DFT results

## W<sub>7</sub>Re<sub>2</sub>B<sub>4</sub>C<sub>7</sub> (P-6m2), compare: mixture
BEEF-vdW results
formation energy calculated with the BEEF-vdW functional: -0.167 eV per atom
Bayesian error estimate for the energy of formation (BEEF-vdW): 0.121 eV per atom
spread in the energy relative to the mixture of competing phases: 3 meV atom⁻¹
fraction of ensemble samples in which its formation from the competing phases is energetically favourable: 0.00 %